Computed values

Within r2SCAN+rVV10 shifted to the HSE06 gap, Na3La2PuTe6 (C2/m) is found to have a computed energy difference ΔE (absorption onset minus band gap) of 0.38 eV, a photon energy hν at the 10 per micron onset of direct absorption of 3.24 eV, an α_direct at λ = 589 nm of 0.00 per μm and a photovoltaic efficiency limit of a 0.5 μm film from direct optical transitions of 11.7 %.
Within r2SCAN+rVV10 shifted to the HSE06 gap, KTlNbCl6 (P-31c) is found to have a computed energy difference ΔE (absorption onset minus band gap) of 0.10 eV, a photon energy hν at the 10 per micron onset of direct absorption of 1.65 eV, an α_direct at λ = 589 nm of 0.022 per μm and a photovoltaic efficiency limit of a 0.5 μm film from direct optical transitions of 12.8 %.
GaUCl6 (C2/m) was studied in r2SCAN+rVV10 shifted to the HSE06 gap, where its computed energy difference ΔE (absorption onset minus band gap) equals 0.04 eV, its photon energy hν at the 10 per micron onset of direct absorption equals 2.45 eV, its α_direct at λ = 589 nm equals 0.00 per μm and its photovoltaic efficiency limit of a 0.5 μm film from direct optical transitions equals 16.4 %.
Within r2SCAN+U shifted to the HSE06 gap, CsFePaO5 (C2/c) is found to have a computed energy difference ΔE (absorption onset minus band gap) of 0.03 eV, a photon energy hν at the 10 per micron onset of direct absorption of 1.99 eV, an α_direct at λ = 589 nm of 18 per μm and a photovoltaic efficiency limit of a 0.5 μm film from direct optical transitions of 27.9 %.
Cs2PaPu2Se6 (C2/m) was studied in r2SCAN+rVV10 shifted to the HSE06 gap, where its computed energy difference ΔE (absorption onset minus band gap) equals 0.00 eV, its photon energy hν at the 10 per micron onset of direct absorption equals 2.23 eV, its α_direct at λ = 589 nm equals 0.00 per μm and its photovoltaic efficiency limit of a 0.5 μm film from direct optical transitions equals 10.9 %.
Within r2SCAN shifted to the HSE06 gap, AgPtPS2 (Cmc21) is found to have a computed energy difference ΔE (absorption onset minus band gap) of 0.44 eV, a photon energy hν at the 10 per micron onset of direct absorption of 1.63 eV, an α_direct at λ = 589 nm of 26 per μm and a photovoltaic efficiency limit of a 0.5 μm film from direct optical transitions of 19.1 %.
Within r2SCAN shifted to the HSE06 gap, BaCuInS3 (Cmcm) is found to have a computed energy difference ΔE (absorption onset minus band gap) of 0.14 eV, a photon energy hν at the 10 per micron onset of direct absorption of 2.60 eV, an α_direct at λ = 589 nm of 4.5 per μm and a photovoltaic efficiency limit of a 0.5 μm film from direct optical transitions of 28.4 %.
Within r2SCAN+rVV10 shifted to the HSE06 gap, C18H22CuN4O8S2 (P-1) is found to have a computed energy difference ΔE (absorption onset minus band gap) of 1.21 eV, a photon energy hν at the 10 per micron onset of direct absorption of 4.48 eV, an α_direct at λ = 589 nm of 0.00 per μm and a photovoltaic efficiency limit of a 0.5 μm film from direct optical transitions of 1.5 %.
AgPdBr3 (P-1) was studied in r2SCAN+rVV10 shifted to the HSE06 gap, where its computed energy difference ΔE (absorption onset minus band gap) equals 0.09 eV, its photon energy hν at the 10 per micron onset of direct absorption equals 2.62 eV, its α_direct at λ = 589 nm equals 0.00 per μm and its photovoltaic efficiency limit of a 0.5 μm film from direct optical transitions equals 14.4 %.
Within r2SCAN shifted to the HSE06 gap with spin–orbit coupling, CdTeAt (C2/m) is found to have a computed energy difference ΔE (absorption onset minus band gap) of 0.18 eV, a photon energy hν at the 10 per micron onset of direct absorption of 2.08 eV and a photovoltaic efficiency limit of a 0.5 μm film from direct optical transitions of 26.3 %.
Within r2SCAN+rVV10 shifted to the HSE06 gap, PbTe (P6_3/mmc) is found to have a computed energy difference ΔE (absorption onset minus band gap) of 0.02 eV, a photon energy hν at the 10 per micron onset of direct absorption of 1.91 eV and a photovoltaic efficiency limit of a 0.5 μm film from direct optical transitions of 31.0 %.
K2SeCl2F4 (I4/mmm) was studied in r2SCAN shifted to the HSE06 gap, where its computed energy difference ΔE (absorption onset minus band gap) equals 0.14 eV, its photon energy hν at the 10 per micron onset of direct absorption equals 3.74 eV, its α_direct at λ = 589 nm equals 0.00 per μm and its photovoltaic efficiency limit of a 0.5 μm film from direct optical transitions equals 0.4 %.
In2Se3 (C2/m) was studied in r2SCAN+rVV10 shifted to the HSE06 gap, where its computed energy difference ΔE (absorption onset minus band gap) equals 0.21 eV, its photon energy hν at the 10 per micron onset of direct absorption equals 2.08 eV, its α_direct at λ = 589 nm equals 10 per μm and its photovoltaic efficiency limit of a 0.5 μm film from direct optical transitions equals 25.8 %.
Ba2LaMnTe5 (Cmc2_1) was studied in r2SCAN+rVV10 shifted to the HSE06 gap, where its computed energy difference ΔE (absorption onset minus band gap) equals 0.05 eV, its photon energy hν at the 10 per micron onset of direct absorption equals 0.96 eV and its photovoltaic efficiency limit of a 0.5 μm film from direct optical transitions equals 23.1 %.
Within r2SCAN+U shifted to the HSE06 gap, TiV3O8 (Cc) is found to have a computed energy difference ΔE (absorption onset minus band gap) of 0.44 eV, a photon energy hν at the 10 per micron onset of direct absorption of 2.40 eV, an α_direct at λ = 589 nm of 0.00 per μm and a photovoltaic efficiency limit of a 0.5 μm film from direct optical transitions of 12.0 %.
Within r2SCAN+U shifted to the HSE06 gap, Mn(SO4)2 (R3) is found to have a computed energy difference ΔE (absorption onset minus band gap) of 0.04 eV, a photon energy hν at the 10 per micron onset of direct absorption of 1.90 eV, an α_direct at λ = 589 nm of 15 per μm and a photovoltaic efficiency limit of a 0.5 μm film from direct optical transitions of 25.1 %.